[r²SCAN] YbFe4Ge2 (space group No. 136): local magnetic moment on Yb = 0.04 μB, local magnetic moment on Fe = 2.71 μB, local magnetic moment on Ge = -0.08 μB
[r²SCAN] La2PuTaN5 (space group No. 36): local magnetic moment on Pu = 3.63 μB
[HSE06 with spin–orbit coupling] GaAl3N4 (space group P-43m), electrons: thermopower at 300 K for a doping level of 1e+18 cm⁻³ = -478 uV/K, thermopower at 300 K for a doping level of 1e+19 cm⁻³ = -282 uV/K, thermopower at 300 K for a doping level of 1e+20 cm⁻³ = -110 uV/K, thermopower at 300 K for a doping level of 1e+21 cm⁻³ = -28 uV/K
[r²SCAN+rVV10] P213 CoSi(110) on Fd-3m HfMo2(110): work of separation W_sep = 4.65 J m⁻², shortest film–substrate distance = 2.34 Å, work function of CoSi minus that of HfMo2 = 0.98 eV
[PET-MAD-S 1.6 (machine-learned potential)] wurtzite beryllium sulphide, +1% biaxial strain parallel to (0001): mean atomic volume = 14.7 Å³/atom
[GGA-PBEsol] MgHf3N4 (space group No. 139), ε_[001] = +0.75%, uniaxial: mean atomic volume = 11.1 Å³/atom
[r²SCAN] Mg2Co3Sb (space group No. 166): Fermi-level DOS including spin-orbit effects = 0.43 per eV per atom
[HSE06] Zr3Cu (space group P4/mmm) (remark: doubtful): average Fermi velocity = 3.150 10⁵ m/s
[AMSET without the carriers' screening of phonons (r²SCAN's bands fitted to HSE06's, with spin-orbit coupling)] NaZn2GaTe4 (space group No. 121): hole mobility at 600 K (AMSET) = 16 cm²/(V s), peak thermoelectric power factor (PF) for holes calculated with AMSET at 600 K = 10.4 μW/(cm K²), thermoelectric power from AMSET for 10¹⁹ holes/cm³ at 600 K = 400 uV/K, dimensionless figure of merit at 600 K, optimized over hole concentration, for an assumed phonon thermal conductivity = 0.46, hole drift mobility along the second-best axis at T = 600 K from AMSET = 16 cm²/(V s), 1/τ_POP (holes, pure crystal, 600 K) = 136.0 per ps
[r²SCAN] InHfS2 (space group No. 166): plasma energy ħω_p = 4.27 eV, root-mean-square Fermi velocity = 6.54 ×10⁵ m/s, λ × ρ0 = 18.9 ×10⁻¹⁶ Ω m², minimum plasma energy ħω_p = 1.89 eV, highest plasma frequency ωp in any direction = 5.06 eV, product of resistivity and electron mean free path along the most favourable axis = 13.7 ×10⁻¹⁶ Ω m²
[r²SCAN] Sc4Ni2Zn (space group No. 166) (remark: metallic, and in good metals electrons carry most of the heat): ratio of bulk modulus to shear modulus = 3.06, longitudinal sound velocity = 5.09 km/s, S-wave velocity VS = 2.43 km/s, mean sound velocity vm = 2.73 km/s, θ_Debye = 310 K, minimum lattice thermal conductivity = 0.80 W/(m K)
[revPBE] Ba8Sn4S15 (space group No. 29): mean atomic volume = 31.3 Å³/atom